{"formula": "ZrSSe on PtTe2", "xc": "HSE06 with r2SCAN's spin-orbit shift", "remark": "unreliable, as it has next to no gap", "theoretical band gap Eg of the bottom layer [eV]": 0.646, "theoretical band gap Eg of the top layer [eV]": 1.376}
{"formula": "monolayer GeI2 stacked on monolayer HfNBr", "xc": "HSE06 with r2SCAN's spin-orbit shift", "theoretical band gap Eg of the bottom layer [eV]": 2.972, "theoretical band gap Eg of the top layer [eV]": 2.665}
{"formula": "monolayer ScOBr stacked on monolayer ZrSSe", "xc": "HSE06 with r2SCAN's spin-orbit shift", "theoretical band gap Eg of the bottom layer [eV]": 1.38, "theoretical band gap Eg of the top layer [eV]": 4.83}
{"formula": "monolayer PdSe2 stacked on monolayer PtSSe", "xc": "HSE06 with r2SCAN's spin-orbit shift", "theoretical band gap Eg of the bottom layer [eV]": 2.111, "theoretical band gap Eg of the top layer [eV]": 2.252}
{"formula": "PtS2 on PtSSe", "xc": "HSE06 with r2SCAN's spin-orbit shift", "theoretical band gap Eg of the bottom layer [eV]": 2.111, "theoretical band gap Eg of the top layer [eV]": 2.621}
{"formula": "monolayer BiI3 stacked on monolayer In2Se3-down", "xc": "HSE06 with r2SCAN's spin-orbit shift", "theoretical band gap Eg of the bottom layer [eV]": 1.504, "theoretical band gap Eg of the top layer [eV]": 2.164}
{"formula": "BN on PbI2", "xc": "HSE06 with r2SCAN's spin-orbit shift", "theoretical band gap Eg of the bottom layer [eV]": 2.54, "theoretical band gap Eg of the top layer [eV]": 5.65}
{"formula": "monolayer MoxW1−xS2 (x = 0.25) stacked on monolayer SnS", "xc": "HSE06 with r2SCAN's spin-orbit shift", "theoretical band gap Eg of the bottom layer [eV]": 2.126, "theoretical band gap Eg of the top layer [eV]": 2.048}
{"formula": "monolayer MoTe2 stacked on monolayer HgI2", "xc": "HSE06 with r2SCAN's spin-orbit shift", "theoretical band gap Eg of the bottom layer [eV]": 2.56, "theoretical band gap Eg of the top layer [eV]": 1.37}
{"formula": "CdBr2 on MoTe2", "xc": "HSE06 with r2SCAN's spin-orbit shift", "theoretical band gap Eg of the bottom layer [eV]": 1.37, "theoretical band gap Eg of the top layer [eV]": 4.38}
{"formula": "monolayer MoxW1−xSe2 (x = 0.75) stacked on monolayer MoSe2", "xc": "HSE06 with r2SCAN's spin-orbit shift", "theoretical band gap Eg of the bottom layer [eV]": 1.79, "theoretical band gap Eg of the top layer [eV]": 1.78}
{"formula": "monolayer PtTeSe stacked on monolayer MoxW1−xTe2 (x = 0.75)", "xc": "HSE06 with r2SCAN's spin-orbit shift", "theoretical band gap Eg of the bottom layer [eV]": 1.33, "theoretical band gap Eg of the top layer [eV]": 1.13}